Calculated properties

Task: estimate the r²SCAN+rVV10 result for WMo2Te4S2 (P3m1) (remark: has imaginary modes).
Answer: largest imaginary phonon frequency -9 1/cm

Task: estimate the r²SCAN + spin-orbit coupling result for Rb3LaAc2Te6 (C2/m).
Answer: valence-band spin splitting 0.00 meV, α (VB spin splitting) 0.00 eV Å, conduction-band spin splitting 0.00 meV and spin-splitting parameter α of the conduction band 0.00 eV Å

Q: What does DFT-HSE06 give for the (1 0 0) facet of KPdH (Cmcm) (13.6 Å thin film)?
A: The surface electron affinity is 2.4 eV.

Task: estimate the DFT-r2SCAN result for Ba3Al2Sn2 (Immm).
Answer: intraband plasma frequency Ωp 2.0 eV, rms Fermi velocity √⟨v_F²⟩ 0.39 ×10⁶ m/s, spin-summed Fermi-level DOS 0.35 per eV per atom, electron-phonon coupling strength 0.30, transport electron-phonon coupling constant 0.32 and phonon energy at which the cumulative transport electron-phonon coupling reaches half its total 12 meV

Task: estimate the r²SCAN + spin-orbit coupling result for electron transport in NbRuP (Pnma) (remark: The undoped crystal's own electrons and holes change the coefficient by 10 μV/K or more up to 10²¹ per cm³ at 300 K, up to 10²¹ at 600 K and up to 10²¹ at 900 K, and the second set's often at heavier doping and lower temperature too. Those values hang on the overlap, and on giving electrons and holes the same relaxation time. r2SCAN can close a real gap. HSE06 gives these bands no gap).
Answer: Seebeck coefficient at 900 K and a carrier concentration of 1e+18 cm⁻³ -10 μV/K, Seebeck coefficient at 900 K and a carrier concentration of 1e+19 cm⁻³ -10 μV/K, Seebeck coefficient at 900 K and a carrier concentration of 1e+20 cm⁻³ -11 μV/K and Seebeck coefficient at 900 K and a carrier concentration of 1e+21 cm⁻³ -17 μV/K

Task: estimate the DFT-r2SCAN result for LaRh4In6 (I-42m).
Answer: worst-axis resistivity scaling figure of merit ρ0 × λ 33.9 ×10⁻¹⁶ Ω m²

Task: estimate the DFT-r2SCAN result for the (001) surface of Li2AgF4 (C2/c).
Answer: surface energy 0.3 J/m²

Q: What does DFT-HSE06 give for the (0 1 0) facet of In3Ga2P4Sb (Cm) (6.2 Å thin film)?
A: The surface energy is 0.7 J/m².